r2SCAN gives Mn1 P1 S1 (Pmn2<sub>1</sub>) an energy above hull of 210 meV/atom, a cohesive energy of 3.73 eV/atom, a states at Fermi level of 0.33 per eV per atom, an unenhanced Sommerfeld coefficient of 2.31 mJ/(mol K²) and a density of 3.75 g/cm³.

r2SCAN predicts that double perovskite Ba<sub>2</sub>DyReO<sub>6</sub> has an energy above hull of 0.0 meV/atom, a states at Fermi level of 0.41 per eV per atom, an unenhanced Sommerfeld coefficient of 9.7 mJ/(mol K²), a density of 8.12 g/cm³, a net moment without 4f moments of 0.00 μB per formula unit and a formation energy with spin-orbit coupling of -2.924 eV/atom.

r2SCAN predicts that Hf3 Sc6 Zr1 (P2<sub>1</sub>/m) has an energy above hull of 68 meV/atom, a cohesive energy of 4.83 eV/atom, a states at Fermi level of 1.07 per eV per atom, an unenhanced Sommerfeld coefficient of 25.2 mJ/(mol K²), a density of 6.31 g/cm³ and a formation energy with spin-orbit coupling of 0.060 eV/atom.

r2SCAN predicts that Ag1 Al2 Y1 (R-3m) has an energy above hull of 18 meV/atom, a cohesive energy of 4.00 eV/atom, a states at Fermi level of 0.51 per eV per atom, an unenhanced Sommerfeld coefficient of 4.84 mJ/(mol K²) and a density of 5.34 g/cm³.

r2SCAN gives As4 Ni2 Pd2 Ti1 Zr2 (Pm) an energy above hull of 14 meV/atom, a cohesive energy of 4.95 eV/atom, a states at Fermi level of 0.14 per eV per atom, an unenhanced Sommerfeld coefficient of 3.7 mJ/(mol K²) and a density of 7.82 g/cm³.

r2SCAN predicts that Cu1 Ge1 Yb1 (P6<sub>3</sub>/mmc) has an energy above hull of 16 meV/atom, a cohesive energy of 3.88 eV/atom, a states at Fermi level of 1.58 per eV per atom, an unenhanced Sommerfeld coefficient of 11.16 mJ/(mol K²), a density of 8.95 g/cm³ and a formation energy with spin-orbit coupling of -0.633 eV/atom. Experiment gives Cu1 Ge1 Yb1 (hexagonal) a Sommerfeld coefficient of 1.35 mJ/(mol K²) (specific heat) and a density of 9.49 g/cm³ (298 K).

r2SCAN+rVV10 predicts that Bi2 Sn1 Zn1 (I-42d) has an energy above hull of 76 meV/atom, a cohesive energy of 2.48 eV/atom, a states at Fermi level of 0.05 per eV per atom, an unenhanced Sommerfeld coefficient of 0.48 mJ/(mol K²), a density of 7.34 g/cm³ and a formation energy with spin-orbit coupling of 0.087 eV/atom.

r2SCAN predicts that Ni9 Ti1 Zn2 (P4/mmm) has an energy above hull of 6 meV/atom, a cohesive energy of 4.36 eV/atom, a states at Fermi level of 0.59 per eV per atom, an unenhanced Sommerfeld coefficient of 16.7 mJ/(mol K²) and a density of 8.78 g/cm³.

r2SCAN gives Ag3 Co1 Ti8 (P4/mmm) an energy above hull of 0.0 meV/atom, a cohesive energy of 4.33 eV/atom, a states at Fermi level of 0.53 per eV per atom, an unenhanced Sommerfeld coefficient of 15.0 mJ/(mol K²) and a density of 6.45 g/cm³.

r2SCAN+rVV10 gives Ag3 F6 S1 (Cmc2<sub>1</sub>) an energy above hull of 135 meV/atom, a cohesive energy of 3.07 eV/atom, a states at Fermi level of 0.03 per eV per atom, an unenhanced Sommerfeld coefficient of 0.7 mJ/(mol K²) and a density of 5.40 g/cm³.

r2SCAN gives Fe1 Ga2 Ti6 (P-62m) an energy above hull of 44 meV/atom, a cohesive energy of 4.59 eV/atom, a states at Fermi level of 0.96 per eV per atom, an unenhanced Sommerfeld coefficient of 20.43 mJ/(mol K²) and a density of 5.62 g/cm³.

r2SCAN predicts that Pd5AuIn2 (Pbam) has an energy above hull of 6 meV/atom, a cohesive energy of 4.07 eV/atom, a states at Fermi level of 0.34 per eV per atom, an unenhanced Sommerfeld coefficient of 6.32 mJ/(mol K²), a density of 12.18 g/cm³ and a formation energy with spin-orbit coupling of -0.484 eV/atom.